Computed values

compound  space group  system  theory  work function φ [eV]
orthorhombic WMnB(100) surface  Pnma, orthorhombic  outermost layer B, subsurface Mn  r2SCAN  4.90
tetragonal Mg2ZrIn3(103) surface  P4/mmm, tetragonal  -  r2SCAN  3.96
orthorhombic SmAuGa(201) surface  Pnma, orthorhombic  -  r2SCAN  3.44
hexagonal W2N(10-11) surface  P63/mmc, hexagonal  outermost layer N, subsurface W  r2SCAN  4.66
cubic UAs(001) surface  Fm-3m, cubic  17.1 Å thick film  PBEsol  3.70
orthorhombic ZrAg4(001) surface  Immm, orthorhombic  14.5 Å thick film  vdW-DF-cx  3.42
tetragonal Ti5Si4(302) surface  P41212, tetragonal  -  r2SCAN  4.36
La5CuBi3  P63/mcm  (10-10) surface  r²SCAN+rVV10  3.60